Simulation summary

GFN1-xTB (tight binding) predicts that trigonal As2 In3 P1 in P3̄m1 has a shear modulus (Hill average) of 32.08 GPa, a Young's modulus (Hill average) of 86.38 GPa, an elastic constant C11 of 143.8 GPa, an elastic constant C12 of 44.29 GPa, an elastic constant C13 of 88.75 GPa and an elastic constant C33 of 115.0 GPa.

r2SCAN+rVV10 predicts that the (10-1) surface of LiTlBr4 in P21/c has a surface energy of 0.2 J/m2.

G0W0+BSE predicts that tetragonal Ba1 S4 W1 in I4₁/a has a binding energy of the lowest direct exciton of 0.669 eV and an energy of the lowest bright exciton of 2.581 eV.

MACE-MPA-0 (machine-learned potential) gives rhombohedral O3 Ru1 Ti1 in R3c (remark: without LO-TO splitting) a top optical phonon of 537 cm-1.

r2SCAN+U gives orthorhombic Ba1 F4 O1 V1 in Pca2₁ a site moments (V) of 0.77 μB and a site moments (O) of -0.09 μB.

r2SCAN with HSE06 band edges predicts that In on Bi's site in Bi3In5S12 in C2/m (site 4i at 0.45 0 0.29, in the growth that favours it most) (remark: further charges may be stable) has a formation energy with Fermi level at valence band top (charge 0) of 0.60 eV, a formation energy with Fermi level at valence band top (charge -1) of 2.37 eV and a formation energy with Fermi level at valence band top (charge -2) of 4.03 eV.

r2SCAN+SOC gives Ag8Al in I4/mmm (-1.5% biaxial strain in the (110) plane) a volume of 17 Å³/atom.

r2SCAN+rVV10 predicts that monoclinic C₁₁H₁₁FO₂ in P2₁ has an energy above hull of 254 meV/atom, a cohesive energy of 4.91 eV/atom and a density of 1.52 g/cm³.

HSE06 + spin-orbit coupling predicts that cubic Cd3 Se4 Zn1 in P4̄3m has a undoped Seebeck coefficient (900 K) of -633 μV/K.

HSE06 hybrid DFT gives Cs5AlH8 in I-4 a theoretical least direct gap of 3.53 eV and a theoretical band gap with spin-orbit coupling of 3.47 eV.

r2SCAN meta-GGA gives orthorhombic BeSeO₃·H₂O in P2₁2₁2₁ a theoretical band gap of 5.5 eV.

r2SCAN+rVV10 predicts that tetragonal As2 Ca1 La2 in P4/mbm has a mean Bader basin volume (Ca) of 16.1 Å³, a mean Bader basin volume (La) of 25.1 Å³ and a mean Bader basin volume (As) of 33.1 Å³.

B3LYP gives Ca3WO6 in P21/c a theoretical least direct gap of 5.20 eV.

HSE06 hybrid DFT gives Na2CdSnSe4 in I-4 a theoretical band gap of 2.3 eV.

r2SCAN+rVV10 with HSE06 band edges gives Pnma SrY2O4(001) on F-43m SiGe(110) a valence offset (film less substrate) of -3.90 eV and a conduction offset (film less substrate) of 0.388 eV.

r2SCAN+U gives Pu2O3 in Ia-3 a net moment of 2.0 μB/atom.